Calculated properties

r²SCAN gives Zr3C2O [C2/m, No. 12] a volume of the conventional unit cell (24 atoms) of 306.8 Å³ and a volume per atom of 12.79 Å³.